{"compound": "Ho4Po3S4", "space_group": "C2/m", "method": "r²SCAN+rVV10", "mean Bader charge (Ho) [e]": 1.89, "mean Bader charge (Po) [e]": -0.77, "mean Bader charge (S) [e]": -1.31}